DFT results

According to r2SCAN, WTa4HfAs6 [P3m1] has an E_form of -0.59 eV atom⁻¹.

At the r2SCAN+rVV10 with HSE06 band edges level, F-43m GaAs(110) on P42/mnm MnF2(100) shows a VBO (film − the substrate) of 2.16 eV and a CBO (film − the substrate) of -1.35 eV.

According to r2SCAN, HgCu2SiSe2S2 [C2] has a conduction-band effective mass at 3° from the normal to the (001) plane of 0.13 m0, a b-axis electron effective mass of 0.13 m0 and a me* at 3° from a of 0.17 m0.

According to optB86b-vdW, gadolinium manganite (GdMnO3) [Pnma] has a total magnetic moment per atom of 0.60 Bohr magnetons per atom.